{"formula": "tetragonal SrPdSn3", "sg": "I4mm, no. 107", "xc": "DFT-PBEsol", "volume of the unit cell [Å³]": 257.0, "number of atoms in the cell": 10}
{"formula": "alpha-molybdenum digermanide", "xc": "DFT (r2SCAN)", "unit-cell volume [Å³]": 188.4, "number of formula units Z": 4, "volume per atom [Å³]": 15.70}
{"formula": "trigonal MgBi2O6", "sg": "P-31m, no. 162", "xc": "MACE-MPA-0 (machine-learned potential)", "unit cell volume (Z = 1) [Å³]": 122.4}
{"formula": "tetragonal InNbO2F", "sg": "P4/mmm, no. 123", "xc": "DFT (r2SCAN)", "conventional cell volume (Z = 1) [Å³]": 70.50, "volume per atom [Å³]": 14.10}
{"formula": "SrTiO3", "sg": "R-3", "xc": "vdW-DF-cx", "cell volume V (hexagonal axes, 30 atoms) [Å³]": 395.3, "volume per atom [Å³]": 13.18}
{"formula": "cubic ScTi3N4", "sg": "Pm-3m, no. 221", "xc": "r2SCAN+rVV10", "volume of the unit cell [Å³]": 78.72, "number of formula units Z": 1}
{"formula": "Cs2SrI4", "sg": "I4/mmm", "xc": "r2SCAN+rVV10", "unit cell volume (14 atoms) [Å³]": 621.7, "volume per atom [Å³]": 44.41}
{"formula": "trigonal ZrRuN2", "sg": "P-3m1, no. 164", "xc": "DFT-PBE", "unit cell volume (4 atoms) [Å³]": 44.62}
{"formula": "trigonal Cd3Be3Se4Te2", "sg": "P3m1, no. 156", "xc": "hybrid DFT (HSE06)", "unit cell volume [Å³]": 295.2, "number of atoms in the cell": 12, "volume per atom [Å³]": 24.60}
{"formula": "tetragonal SnTiO3", "sg": "I4/m, no. 87", "xc": "SevenNet-0 (machine-learned potential)", "cell volume V [Å³]": 600.4, "number of atoms in the cell": 40}
{"formula": "La2Rh2Zn15", "sg": "C2/m", "xc": "DFT (r2SCAN)", "volume of the conventional unit cell [Å³]": 621.7, "number of atoms in the cell": 38}
{"formula": "monoclinic CoPtNi2Si4", "sg": "Pm, no. 6", "xc": "DFT-PBEsol", "cell volume (8 atoms) [Å³]": 99.82}
{"formula": "wurtzite-derived Zn2PN3", "xc": "AM05", "cell volume V (Z = 4) [Å³]": 249.4, "volume per atom [Å³]": 10.39}
{"formula": "Hg3Se2Br2", "sg": "C2/m", "xc": "hybrid DFT (HSE06)", "unit cell volume [Å³]": 1773, "number of atoms in the cell": 56}
{"formula": "monoclinic TlInS", "sg": "P2_1/m, no. 11", "xc": "r2SCAN+rVV10", "unit cell volume (6 atoms) [Å³]": 166.3}
{"formula": "tetragonal La2Pd4CuGe3", "sg": "P-4m2, no. 115", "xc": "DFT (r2SCAN)", "conventional cell volume (Z = 1) [Å³]": 191.7}
{"formula": "tetragonal YB2C2", "sg": "P4/mbm, no. 127", "xc": "r2SCAN+rVV10", "cell volume V (Z = 2) [Å³]": 101.2, "volume per atom [Å³]": 10.12}
{"formula": "hexagonal Nb4Mn2Ge", "sg": "P6/mmm, no. 191", "xc": "DFT (r2SCAN)", "unit cell volume (Z = 3) [Å³]": 336.2, "volume per atom [Å³]": 16.01}
{"formula": "hcp tantalum metal", "sg": "P6_3/mmc, no. 194", "xc": "EAM (force field)", "remark": "doubtful: it relaxed to a cell whose proportions differ from the given one's by over 8%", "volume of the unit cell [Å³]": 35.49, "number of atoms in the cell": 2}
{"formula": "orthorhombic Hg6SeTe5", "sg": "Cmmm, no. 65", "xc": "PET-MAD-S 1.6 (machine-learned potential)", "cell volume V [Å³]": 665.2, "number of formula units Z": 2, "volume per atom [Å³]": 27.72}
{"formula": "monoclinic Na3Cu2FeO6", "sg": "C2/m, no. 12", "xc": "r2SCAN+U", "unit-cell volume (24 atoms) [Å³]": 253.0}
{"formula": "antifluorite potassium selenide", "xc": "DFT (r2SCAN)", "unit cell volume (12 atoms) [Å³]": 454.3}
{"formula": "InSb2Se4Cl", "sg": "C2/m", "xc": "r2SCAN+rVV10", "volume of the conventional unit cell [Å³]": 416.2, "number of formula units Z": 2}
{"formula": "trigonal ordered Sn0.4375Ge0.125Si0.4375", "sg": "P3m1, no. 156", "xc": "PET-MAD-S 1.6 (machine-learned potential)", "unit cell volume (16 atoms) [Å³]": 425.9}